Calculations on InAg2Sr8 (C2/m, #12) with DFT (r2SCAN) yield an energy above the ground-state hull of 85 meV atom⁻¹, a cohesive energy per atom of 2.20 eV atom⁻¹, an electronic DOS g(EF) of 0.69 per eV per atom, a bare linear specific-heat coefficient γb of 17.8 mJ/(mol K²) and a theoretical density of 3.77 g/cm^3.

With DFT (r2SCAN), we obtain for Al2CuPt4Mg (R-3m, #166) an energy above the ground-state hull of 55 meV atom⁻¹, a cohesive energy per atom of 5.28 eV atom⁻¹, an electronic DOS g(EF) of 0.41 per eV per atom, a bare linear specific-heat coefficient γb of 7.68 mJ/(mol K²), a theoretical density of 13.42 g/cm^3 and a formation energy per atom including spin-orbit coupling of -0.801 eV atom⁻¹.

Calculations on Ni3Pt5Pd6Al2 (C2) with PBEsol+DMFT yield a γel of 76.70 mJ/(mol K²).

Calculations on Sn5Rh6B2 (P-62m, #189) with DFT (r2SCAN) yield an energy above the ground-state hull of 0.0 meV atom⁻¹, a cohesive energy per atom of 5.19 eV atom⁻¹, an electronic DOS g(EF) of 0.25 per eV per atom, a bare linear specific-heat coefficient γb of 7.7 mJ/(mol K²), a theoretical density of 9.71 g/cm^3 and a formation energy per atom including spin-orbit coupling of -0.465 eV atom⁻¹.